Compound	Symmetry	Theory	Result
rhombohedral GaY3O6	R-3	r2SCAN+U	conventional cell volume (hexagonal axes, Z = 6) 807.0 Å³
cubic RhCs3H6	Fm-3m	GGA-PBEsol	conventional cell volume 724.6 Å³; number of atoms in the cell 40
monoclinic RuGa2O5	C2/c	r²SCAN	conventional cell volume 1592 Å³; number of atoms in the cell 160
monoclinic CdAg2S2	P2_1/c	GGA-PBEsol	conventional cell volume 197.2 Å³; number of atoms in the cell 10
majorite garnet (MgSiO3)	-	r²SCAN	conventional cell volume 1515 Å³; number of formula units Z 32
cubic Zr3MgCN3	Pm-3m	r²SCAN	conventional cell volume 95.76 Å³; number of atoms in the cell 8; volume per atom 11.97 Å³
cubic Y3Si	Pm-3m	LDA	conventional cell volume 92.86 Å³; number of formula units Z 1; volume per atom 23.22 Å³
orthorhombic Ni6CoFeB4	Amm2	PET-OMat-S (machine-learned potential)	conventional cell volume 209.9 Å³; number of atoms in the cell 24
A15 Cr3Ge	-	GGA-PBEsol	conventional cell volume (Z = 2) 92.86 Å³
cubic BiZr	P2_13	HSE12	conventional cell volume (8 atoms) 192.3 Å³
C10H14	P21/c	r2SCAN+rVV10	conventional cell volume 410.9 Å³; number of formula units Z 2
rhombohedral AlPt	R-3m	r2SCAN+rVV10	conventional cell volume (hexagonal axes, Z = 6) 202.2 Å³; volume per atom 16.85 Å³
tetragonal SrBaCl4	P4/mmm	AM05	conventional cell volume 183.2 Å³; number of formula units Z 1
rhombohedral WMoBa6O12	R-3	PBEsol+U	conventional cell volume (hexagonal axes) 1083 Å³; number of atoms in the cell 60; volume per atom 18.05 Å³
monoclinic TeSe11	C2	PBE+D3(BJ)	conventional cell volume 599.4 Å³; number of formula units Z 2
orthorhombic RaTeI	Pnma	r2SCAN+rVV10	conventional cell volume 996.0 Å³; number of formula units Z 8
trigonal Be2La3B4	P-3m1	r2SCAN+rVV10	conventional cell volume 138.2 Å³; number of atoms in the cell 9
L12 PtFe3	Pm-3m	GGA-PBE	conventional cell volume (Z = 1) 52.55 Å³
monoclinic CuBa4N3	C2/m	r²SCAN	conventional cell volume (32 atoms) 820.8 Å³; volume per atom 25.65 Å³
stannite SnCdCu2S4	-	HSE	conventional cell volume (16 atoms) 344.3 Å³; volume per atom 21.52 Å³
tetragonal Pd4Ti3	I4/mmm	vdW-DF-cx	conventional cell volume 213.0 Å³; number of formula units Z 2
rhombohedral CuLaSe3	R-3c	AM05	conventional cell volume (hexagonal axes, 30 atoms) 665.0 Å³
trigonal NbSi7C8	P3m1	GFN1-xTB (tight binding)	conventional cell volume (Z = 1) 185.9 Å³; volume per atom 11.62 Å³
alpha-Sn	Fd-3m	GGA-PBEsol	conventional cell volume (8 atoms) 295.7 Å³